formula; symmetry; functional; onset of direct absorption at 1 per μm [eV]; theoretical onset above band gap [eV]; onset of direct absorption at 10 per μm [eV]; direct absorption at 589 nm [per μm]; efficiency of an ideal solar cell 0.5 μm thick by direct absorption [%]
C11H9BrN4S; Pc; r2SCAN+rVV10 shifted to the HSE06 gap; 3.37; 0.03; 3.87; 0.00; 1.6
FrLi3S2; C2/m; r2SCAN shifted to the HSE06 gap; 3.84; 0.08; 4.55; 0.00; 0.2